With r2SCAN+rVV10, we obtain for KS$_9$ in C2 a cell volume (Z = 8) of 2188 Å³ and a volume per atom of 27.35 Å³. Calculations on WNb$_3$C$_2$N$_2$ in P3m1 with BEEF-vdW yield a unit-cell volume (Z = 1) of 88.37 Å³. With HSE06+D3, we obtain for BeZnPo$_2$ in I-42d a unit cell volume of 427.4 Å³ and a number of atoms in the cell of 16. With DFT-r2SCAN, we obtain for SrVO$_3$ in P6$_3$/mmc a cell volume V (Z = 4) of 239.0 Å³. Calculations on CuNiI$_4$ in C2 with r2SCAN+U+rVV10 yield a unit cell volume of 410.0 Å³ and a number of formula units Z of 2. With DFT-PBE, we obtain for ordered Sn$_{0.375}$Ge$_{0.625}$ in P3m1 a volume of the conventional unit cell of 227.0 Å³ and a number of atoms in the cell of 8. Calculations on TiTaRuCu in P4mm with DFT (LDA) yield a volume of the conventional unit cell (4 atoms) of 56.58 Å³. Calculations on VPt2Al3 in P-3m1 with DFT-r2SCAN yield a cell volume of 367.9 Å³ and a number of formula units Z of 4.